Calculated properties

tetragonal Ba3Ni2O6 (space group I4/mmm) | r²SCAN, with independent particles | film k at 193 nm 0.50 | film n at 193 nm 1.93 | thickness giving an optical density (OD) of 3 at a wavelength of 193 nm 209 nm